Calculated properties

Q: What does HSE06 give for Br4 In2 K1 Na1 (P2/m, monoclinic)?
A: The formation energy is -1.27 eV per atom.

Task: estimate the HSE06 result for Mg3SnSSe3 (Cm).
Answer: formation energy -1.12 eV per atom

Q: What does r2SCAN give for AlHf4N3 (Pm-3m)?
A: The formation energy is -0.90 eV per atom.

Task: estimate the r²SCAN+rVV10 result for Na6 Se7 Sn2 (C2/c, monoclinic).
Answer: formation energy -1.01 eV per atom

Q: What does r²SCAN+rVV10 give for Cd2 Cs2 Se1 Te2 (C2/m, monoclinic)?
A: The formation energy is -0.98 eV per atom.

Q: What does r2SCAN give for Co1 Cu2 (Cmcm, orthorhombic) (remark: doubtful: it includes the strain energy of another functional's geometry)?
A: The formation energy is 0.16 eV per atom.

Q: What does LDA give for Mn1 Se8 Ti1 (P422, tetragonal) (remark: doubtful: it includes the strain energy of another functional's geometry)?
A: The formation energy is -0.38 eV per atom.

Task: estimate the BEEF-vdW result for Cu8 Ni1 Pt3 (P-3m1, trigonal).
Answer: formation energy -0.09 eV per atom

Q: What does r2SCAN give for Al1 Ir4 Sc5 (P4/mmm, tetragonal)?
A: The formation energy is -1.00 eV per atom.

Task: estimate the r2SCAN result for ErVO3 (Pnma).
Answer: formation energy -3.35 eV per atom

Task: estimate the r2SCAN result for Ba3Ag4Sn8 (C2/m).
Answer: formation energy -0.44 eV per atom

Q: What does OFR2 give for LaZrO2 (R-3m) (remark: doubtful: it includes the strain energy of another functional's geometry)?
A: The formation energy is -2.73 eV per atom.

Q: What does PET-OMAD-S (machine-learned potential) give for In1 Sc1 Se3 (P21/m, monoclinic)?
A: The formation energy is -1.08 eV per atom.

Q: What does r2SCAN give for Sr2ZrSe4 (P21/c)?
A: The formation energy is -1.96 eV per atom.

Q: What does PBEsol give for Ti2SiCrC4 (P3m1)?
A: The formation energy is 0.05 eV per atom.

Q: What does LDA give for Mo1 Rh6 Sn1 (P4/mmm, tetragonal)?
A: The formation energy is -0.30 eV per atom.

Task: estimate the r²SCAN+rVV10 result for Rb3InI4 (Cmmm).
Answer: formation energy -1.39 eV per atom

Q: What does r2SCAN give for Ge1 O8 Zr3 (I-42m, tetragonal)?
A: The formation energy is -3.27 eV per atom.

Q: What does PBEsol give for TiVO4 (C2/m)?
A: The formation energy is -2.79 eV per atom.

Task: estimate the r2SCAN result for Sc5ZrNi6 (Cmmm).
Answer: formation energy -0.45 eV per atom

Q: What does PBEsol give for Se1 Te2 Zn3 (Cc, monoclinic)?
A: The formation energy is -0.48 eV per atom.

Q: What does PBEsol give for Ag2LiAsTe2Se2 (C2)?
A: The formation energy is -0.16 eV per atom.

Task: estimate the HSE06 result for La1 Na2 Sb1 Se4 (P2/m, monoclinic).
Answer: formation energy -1.31 eV per atom

Task: estimate the r2SCAN result for Nb1 Zr5 (P-62m, hexagonal).
Answer: formation energy 0.11 eV per atom

Q: What does r2SCAN give for Au5 Pt1 (Cmmm, orthorhombic)?
A: The formation energy is 0.03 eV per atom.

Task: estimate the HSEsol result for As4 Cd1 Mg1 Sn2 (I-4, tetragonal).
Answer: formation energy -0.28 eV per atom

Q: What does r2SCAN give for CsFeInH6 (P312)?
A: The formation energy is -0.07 eV per atom.

Task: estimate the r2SCAN result for HfTa4B6 (Cmmm).
Answer: formation energy -0.92 eV per atom

Q: What does SevenNet-0 (machine-learned potential) give for Na1 Nb1 Rb2 Se4 (I-42m, tetragonal)?
A: The formation energy is -1.07 eV per atom.

Task: estimate the r2SCAN result for In2 O6 W1 (Pnnm, orthorhombic).
Answer: formation energy -1.97 eV per atom

Q: What does LDA give for Ga1 Na1 O8 W2 (P-3m1, trigonal)?
A: The formation energy is -2.28 eV per atom.

Task: estimate the r2SCAN result for Mg4 N4 Ti1 (P-1, triclinic).
Answer: formation energy -1.17 eV per atom